| compound | symmetry | theory | remark | magnetic moment per formula unit [μB] |
|---|---|---|---|---|
| chromium(III) oxychloride (CrOCl) | Pmmn | PBE+U | the magnetic order is undecided | 3.0 |
| Li4GeTcO6 | C2 | r2SCAN | - | 0.00 |